Simulation summary

crystal & symmetry & theory & result \\
\hline
RhPt₃Al & Cmcm, #63 & r2SCAN & Vzz(Rh) 1.95 ×10²¹ V/m²; Vzz(Al) 0.49 ×10²¹ V/m²; (Vxx − Vyy)/Vzz at the Al site 0.77; magnitude of e²qQ/h at the Al site 1.73 MHz; highest ν_NQR(Al) 0.476 MHz \\
NaCuZnF₆ & P-31c, #163 & r2SCAN & Vzz(F) 10.9 ×10²¹ V/m²; (Vxx − Vyy)/Vzz at the F site 0.79 \\
V₄SiSb₂ & I4/mcm, #140 & r2SCAN & Vzz(V) 2.03 ×10²¹ V/m²; (Vxx − Vyy)/Vzz at the V site 0.56; magnitude of e²qQ/h at the V site 2.55 MHz; highest ν_NQR(V) 0.528 MHz; Vzz(Si) 2.44 ×10²¹ V/m²; (Vxx − Vyy)/Vzz at the Si site 0.00 \\
Ba2Ag4Sn3Ge & P-4m2 & r2SCAN & Vzz(Ba) 2.54 ×10²¹ V/m²; (Vxx − Vyy)/Vzz at the Ba site 0.31; magnitude of e²qQ/h at the Ba site 14.5 MHz; highest ν_NQR(Ba) 7.37 MHz; Vzz(Ge) -10.2 ×10²¹ V/m²; (Vxx − Vyy)/Vzz at the Ge site 0.00 \\
Fr₂CaZn₃F₁₂ & R-3m, #166 & r2SCAN & Vzz(Fr) -2.83 ×10²¹ V/m²; (Vxx − Vyy)/Vzz at the Fr site 0.00; Vzz(Ca) 2.16 ×10²¹ V/m²; (Vxx − Vyy)/Vzz at the Ca site 0.00; magnitude of e²qQ/h at the Ca site 2.13 MHz; highest ν_NQR(Ca) 0.456 MHz \\
Nb₂V₃Ga & R-3m, #166 & r2SCAN & Vzz(Nb) -2.17 ×10²¹ V/m²; (Vxx − Vyy)/Vzz at the Nb site 0.00; magnitude of e²qQ/h at the Nb site 16.8 MHz; highest ν_NQR(Nb) 2.80 MHz; Vzz(V) 3.16 ×10²¹ V/m²; (Vxx − Vyy)/Vzz at the V site 0.12 \\
CsCaGaS₃ & Cmcm, #63 & r2SCAN+rVV10 & Vzz(Cs) 6.11 ×10²¹ V/m²; (Vxx − Vyy)/Vzz at the Cs site 0.66; magnitude of e²qQ/h at the Cs site 0.507 MHz; highest ν_NQR(Cs) 0.104 MHz; Vzz(Ca) 1.58 ×10²¹ V/m²; (Vxx − Vyy)/Vzz at the Ca site 0.28 \\
RbBr·H2O & Pmma & r2SCAN+rVV10 & Vzz(Br) -3.08 ×10²¹ V/m²; (Vxx − Vyy)/Vzz at the Br site 0.21; magnitude of e²qQ/h at the Br site 23.0 MHz; highest ν_NQR(Br) 11.6 MHz \\
BaYAuSeS₂ & Cmcm, #63 & r2SCAN+rVV10 & Vzz(Se) -12.7 ×10²¹ V/m²; (Vxx − Vyy)/Vzz at the Se site 0.13; Vzz(S) 9.13 ×10²¹ V/m²; (Vxx − Vyy)/Vzz at the S site 0.15; magnitude of e²qQ/h at the S site 15.3 MHz; highest ν_NQR(S) 7.69 MHz \\
LiMgBr₃ & C2/m, #12 & r2SCAN+rVV10 & Vzz(Li) 0.037 ×10²¹ V/m²; (Vxx − Vyy)/Vzz at the Li site 0.20; magnitude of e²qQ/h at the Li site 0.036 MHz; highest ν_NQR(Li) 0.018 MHz; Vzz(Mg) 0.34 ×10²¹ V/m²; (Vxx − Vyy)/Vzz at the Mg site 0.20 \\
Na₂MgMnCl₆ & R3, #146 & r2SCAN+U & Vzz(Mg) 0.037 ×10²¹ V/m²; (Vxx − Vyy)/Vzz at the Mg site 0.00; magnitude of e²qQ/h at the Mg site 0.177 MHz; highest ν_NQR(Mg) 0.053 MHz; Vzz(Mn) 0.104 ×10²¹ V/m²; (Vxx − Vyy)/Vzz at the Mn site 0.00 \\
Sr2Pd4CuP3 & P-4m2 & r2SCAN & Vzz(Sr) 0.22 ×10²¹ V/m²; (Vxx − Vyy)/Vzz at the Sr site 0.96; magnitude of e²qQ/h at the Sr site 1.61 MHz; highest ν_NQR(Sr) 0.248 MHz; Vzz(Cu) 2.99 ×10²¹ V/m²; (Vxx − Vyy)/Vzz at the Cu site 0.00 \\
YHf₂N₃ & Immm, #71 & r2SCAN & Vzz(Y) -6.07 ×10²¹ V/m²; (Vxx − Vyy)/Vzz at the Y site 0.54; Vzz(Hf) 10.4 ×10²¹ V/m²; (Vxx − Vyy)/Vzz at the Hf site 0.14; magnitude of e²qQ/h at the Hf site 850 MHz; highest ν_NQR(Hf) 182 MHz \\
C10H16N2O8 & P-1 & r2SCAN+rVV10 & Vzz(N) 2.68 ×10²¹ V/m²; (Vxx − Vyy)/Vzz at the N site 0.15; magnitude of e²qQ/h at the N site 1.32 MHz; highest ν_NQR(N) 1.04 MHz \\
MnGaIrO6 & C2/c & r2SCAN+U & Vzz(Ga) 1.35 ×10²¹ V/m²; (Vxx − Vyy)/Vzz at the Ga site 0.71 \\
PbIn₄S₇ & Pmn2₁, #31 & r2SCAN+rVV10 & Vzz(Pb) -20.6 ×10²¹ V/m²; (Vxx − Vyy)/Vzz at the Pb site 0.57 \\
Sc₂PdZn₃ & Fmmm, #69 & r2SCAN & Vzz(Pd) 13.6 ×10²¹ V/m²; (Vxx − Vyy)/Vzz at the Pd site 0.04; magnitude of e²qQ/h at the Pd site 216 MHz; highest ν_NQR(Pd) 64.9 MHz \\
ScHf₃Co₄ & Pmmm, #47 & r2SCAN & Vzz(Sc) -0.69 ×10²¹ V/m²; (Vxx − Vyy)/Vzz at the Sc site 0.88; magnitude of e²qQ/h at the Sc site 3.66 MHz; highest ν_NQR(Sc) 0.719 MHz \\
Ca₃Cu₉Al₂ & Immm, #71 & r2SCAN & Vzz(Al) 3.15 ×10²¹ V/m²; (Vxx − Vyy)/Vzz at the Al site 0.01; magnitude of e²qQ/h at the Al site 11.1 MHz; highest ν_NQR(Al) 3.34 MHz \\
Y₂ScP₃ & I4/mmm, #139 & r2SCAN & Vzz(Y) 1.09 ×10²¹ V/m²; (Vxx − Vyy)/Vzz at the Y site 0.00; Vzz(Sc) -1.55 ×10²¹ V/m²; (Vxx − Vyy)/Vzz at the Sc site 0.00; magnitude of e²qQ/h at the Sc site 8.26 MHz; highest ν_NQR(Sc) 1.77 MHz \\
C₅H₉N₂O₄P & P2₁, #4 & r2SCAN+rVV10 & Vzz(P) -2.54 ×10²¹ V/m²; (Vxx − Vyy)/Vzz at the P site 0.41 \\
MnPd₃Au₂ & Cmmm, #65 & r2SCAN & Vzz(Mn) 0.53 ×10²¹ V/m²; (Vxx − Vyy)/Vzz at the Mn site 0.27; magnitude of e²qQ/h at the Mn site 4.26 MHz; highest ν_NQR(Mn) 1.26 MHz \\
SrLaGaGe & Amm2, #38 & r2SCAN & Vzz(Sr) -2.63 ×10²¹ V/m²; (Vxx − Vyy)/Vzz at the Sr site 0.62; magnitude of e²qQ/h at the Sr site 19.4 MHz; highest ν_NQR(Sr) 3.13 MHz; Vzz(La) 4.21 ×10²¹ V/m²; (Vxx − Vyy)/Vzz at the La site 0.30 \\
Ca₂MnPt₄Ga₃ & P-4m2, #115 & r2SCAN & Vzz(Ca) 1.21 ×10²¹ V/m²; (Vxx − Vyy)/Vzz at the Ca site 0.11; magnitude of e²qQ/h at the Ca site 1.19 MHz; highest ν_NQR(Ca) 0.256 MHz; Vzz(Mn) 0.80 ×10²¹ V/m²; (Vxx − Vyy)/Vzz at the Mn site 0.00 \\